Q: What does r²SCAN give for AuK2Sb (Cmcm)?
A: The volume of the unit cell (16 atoms) is 543.2 Å³ and the volume per atom is 33.95 Å³.

Q: What does PW91 give for Sn2ScKO6 (Pmm2)?
A: The unit cell volume (Z = 1) is 138.7 Å³.

Q: What does r²SCAN give for Mn3CoMgO8 (P63mc) (remark: not the ground state)?
A: The volume of the unit cell is 262.9 Å³ and the number of formula units Z is 2.

Task: estimate the GFN1-xTB (tight binding) result for In4NP3 (Amm2).
Answer: unit cell volume (Z = 2) 389.6 Å³